Calculations on trigonal CsNaPuF₆ in P-31c with r²SCAN+U yield a unit-cell volume of 400.3 Å³, a number of atoms in the cell of 18 and a volume per atom of 22.24 Å³.

Calculations on LiScS2 in R-3m with r²SCAN yield a volume of the conventional unit cell (hexagonal axes, 12 atoms) of 215.9 Å³.

With r²SCAN, we obtain for In$_{2}$Mg in Cmmm, orthorhombic a cell volume (12 atoms) of 285.2 Å³ and a volume per atom of 23.77 Å³.

With MACE-MPA-0 (machine-learned potential), we obtain for Ge$_{3}$PbTi$_{8}$ in Imm2, orthorhombic a cell volume (Z = 2) of 398.5 Å³.